First-principles data

[DFT (LDA)] Sc₄BiTeSe₂ (space group I4̄m2) (remark: doubtful: it includes the strain energy of another functional's geometry): mixing energy relative to Sc₄BiTe₃ and Sc₄BiSe₃ in the I4/mmm structure = 11.34 meV/atom